First-principles data

* Sc$_2$WO$_6$ (space group P-31m, #162): r²SCAN cell volume 101.4 Å³, number of formula units Z 1, volume per atom 11.27 Å³
* Ti2TaSi3 (space group Pmmm): r²SCAN-L cell volume (Z = 1) 88.39 Å³, volume per atom 14.73 Å³
* Li$_7$Cu (space group Cmmm, #65): HISS cell volume 298.7 Å³, number of formula units Z 2
* MgPdSi$_2$ (space group P2$_1$/m, #11): r²SCAN cell volume (8 atoms) 131.6 Å³